DFT results

Formula; Space group; Method; Cp at 300 K [J/(mol K)]; Gravimetric heat capacity (T = 300 K) [J g⁻¹ K⁻¹]; Cel [J/(mol K)]; measured
face-centered cubic platinum (Pt); -; r2SCAN; 26.1; 0.134; 1.2; heat capacity 25.8 J/(mol K) (293 K)
CaCo2Si2; I4/mmm; r2SCAN; 110.5; 0.517; 1.5; -
divanadium phosphide (V2P); #62; r2SCAN; 66.3; 0.499; 1.5; -
TiCuSi; #62; r2SCAN; 68.4; 0.489; 1.2; -